DFT results

crystal	space group	functional	result
alpha′-europium orthosilicate	-	r2SCAN	cell volume 384.4 Å³; number of formula units Z 4
LaCuOSe	P4/nmm	r²SCANh	cell volume (Z = 2) 145.2 Å³
trigonal gallium aluminum antimonide GaAlSb2	P3m1	PET-OMAD-S (machine-learned potential)	unit-cell volume (4 atoms) 115.3 Å³
trigonal AlIn4BN6	P3m1	PET-OMat-S (machine-learned potential)	unit cell volume (Z = 1) 162.7 Å³; volume per atom 13.56 Å³
clathrate-II Na2RbGe17	-	r2SCAN	unit cell volume (Z = 8) 3750 Å³; volume per atom 23.44 Å³
tetragonal intermetallic Y2Ag3AuAl4	P-4m2	r2SCAN	conventional cell volume (10 atoms) 197.2 Å³
tetragonal ruthenium gallium aluminum silicide Ru2GaAlSi	I4mm	r2SCAN	unit cell volume (10 atoms) 132.6 Å³
tetragonal yttrium iron gallium boride YFe2Ga2B	P4/mmm	r2SCAN	cell volume 87.30 Å³; number of atoms in the cell 6
RbSiI3	R3m	r²SCAN+rVV10	unit cell volume (hexagonal axes, 15 atoms) 595.3 Å³
triclinic cobalt aluminum indium oxide Co2AlInO8	P-1	r2SCAN	cell volume V 116.8 Å³; number of atoms in the cell 12; volume per atom 9.730 Å³
tetragonal copper yttrium gallium sulfide Cu2YGaS4	I-4	PBEsol	unit cell volume (Z = 2) 324.1 Å³
Ag4Hg2Sn2SeS7	P1	SevenNet-0 (machine-learned potential)	conventional cell volume 416.9 Å³; number of formula units Z 1
rock-salt magnesium selenide	-	HSEsol	unit cell volume (Z = 4) 160.1 Å³; volume per atom 20.01 Å³
hexagonal intermetallic RaBaPt2	P-6m2	r2SCAN	unit cell volume 125.9 Å³; number of formula units Z 1
FeCoNi	Imm2	PET-OMat-S (machine-learned potential)	unit cell volume 66.54 Å³; number of formula units Z 2
rhombohedral lithium iron manganese oxide Li2FeMn3O8	R3m	MACE-MPA-0 (machine-learned potential)	volume of the unit cell (hexagonal axes) 440.1 Å³; number of formula units Z 3; volume per atom 10.48 Å³
Ru3ZnP2	P-4m2	r2SCAN	conventional cell volume (Z = 1) 85.02 Å³
orthorhombic yttrium aluminum nitride YAl3N4	Pmmm	PET-OMat-S (machine-learned potential)	unit cell volume 81.86 Å³; number of atoms in the cell 8; volume per atom 10.23 Å³
Ta5Ni4Os3	P4/mmm	r2SCAN	unit cell volume (Z = 1) 172.7 Å³; volume per atom 14.39 Å³
triclinic niobium molybdenum oxide NbMoO4	P-1	r2SCAN	unit cell volume 136.7 Å³; number of atoms in the cell 12
AlSb (aluminum antimonide)	-	PET-OMAD-S (machine-learned potential)	unit cell volume (8 atoms) 233.2 Å³
rhombohedral CdZn3Te3Se	R3m	PBEsol	volume of the conventional unit cell (hexagonal axes) 667.0 Å³; number of formula units Z 3
rhombohedral rubidium gold selenide Rb10Au4Se	R-3m	r2SCAN	cell volume V (hexagonal axes, Z = 3) 2106 Å³; volume per atom 46.80 Å³
hexagonal zinc titanium oxide Zn2Ti3O8	P63mc	r2SCAN	cell volume 283.1 Å³; number of atoms in the cell 26; volume per atom 10.89 Å³
anyuiite (Pb2Au)	-	r2SCAN	volume of the conventional unit cell 314.9 Å³; number of formula units Z 4
NiRuAl2	P4/mmm	r2SCAN	cell volume V 50.43 Å³; number of atoms in the cell 4
orthorhombic GeSiO4	C2221	PET-OMat-S (machine-learned potential)	unit cell volume 368.1 Å³; number of atoms in the cell 24
Cd2Zn5Se7	R3m	Stillinger-Weber (force field)	unit cell volume (hexagonal axes, 42 atoms) 1011 Å³
monoclinic intermetallic Cu7Sn3	C2/m	MACE-MPA-0 (machine-learned potential)	conventional cell volume (20 atoms) 305.1 Å³
hexagonal tungsten molybdenum selenide WMoSe4	P-6m2	PBE+D3(BJ)	unit cell volume 118.9 Å³; number of formula units Z 1; volume per atom 19.82 Å³
Ta2NbS4	Pm	optPBE-vdW	unit-cell volume (14 atoms) 274.3 Å³
AlB2N3	Cmc21	PET-MAD-S 1.6 (machine-learned potential)	volume of the conventional unit cell 173.5 Å³; number of atoms in the cell 24